Simulation summary

Within LDA, Nb2W [P-3m1] is found to have a cell volume (3 atoms) of 49.21 Å³. Pd2Cu7 [P-31m] was studied in SevenNet-0 (machine-learned potential), where its cell volume equals 115.2 Å³ and its number of formula units Z equals 1. Within r2SCAN, Zn2BeCd3Se6 [P3m1] is found to have a volume of the conventional unit cell of 297.5 Å³ and a number of atoms in the cell of 12. TlOsCl6 [R-3m] was studied in PBEsol, where its unit-cell volume (hexagonal axes) equals 617.2 Å³ and its number of formula units Z equals 3. Within r²SCAN+U, FeMgLuO4 [R3m] is found to have a cell volume V (hexagonal axes, Z = 3) of 253.9 Å³. Cu5Ni3 [Fmmm] was studied in PET-OMat-S (machine-learned potential), where its unit-cell volume equals 362.5 Å³, its number of atoms in the cell equals 32 and its volume per atom equals 11.33 Å³. Within r2SCAN, Li2TiN2 [P42/nmc] is found to have a cell volume V (Z = 2) of 100.8 Å³ and a volume per atom of 10.08 Å³. Within r2SCAN, Mg3O2 [P3m1] is found to have a cell volume V (5 atoms) of 76.00 Å³ and a volume per atom of 15.20 Å³. AlNb2C MAX phase was studied in PBE, where its unit-cell volume equals 117.2 Å³ and its number of formula units Z equals 2. Within r2SCAN, Cs2Nb5O8 [P4/mmm] is found to have a conventional cell volume of 464.7 Å³ and a number of formula units Z of 2. Within SevenNet-l3i5 (machine-learned potential), BiAgF4 [Cmmm] is found to have a volume of the unit cell of 231.7 Å³ and a number of formula units Z of 2. Within r2SCAN, Li5Tl [F-43m] is found to have a unit cell volume of 445.4 Å³ and a number of atoms in the cell of 24. PtPdV6Si3Ge [Pm] was studied in PET-OMat-S (machine-learned potential), where its cell volume equals 165.9 Å³, its number of formula units Z equals 1 and its volume per atom equals 13.83 Å³. AlGa2PAs2 [Cm] was studied in r2SCAN, where its cell volume equals 263.1 Å³, its number of atoms in the cell equals 12 and its volume per atom equals 21.93 Å³. Within r²SCAN+rVV10, Ag2Pt3S4 [P21/c] is found to have a unit cell volume (18 atoms) of 324.9 Å³. Within MACE-MPA-0 (machine-learned potential), A15 IrV3 is found to have a cell volume of 107.4 Å³, a number of atoms in the cell of 8 and a volume per atom of 13.43 Å³.